Simulation summary

r2SCAN with HSE06 band edges run on Y2In in contact with β-Ga2O3 (100) (remark: this method failed its lab check) finished: barrier height ΦBp = 4.28 eV
r2SCAN with HSE06 band edges run on crystalline TiZrC2 deposited on HfSiO4, with 7 interfacial O atoms per nm² (remark: a learned potential made the glass; doubtful) finished: barrier height ΦBp = 4.503 eV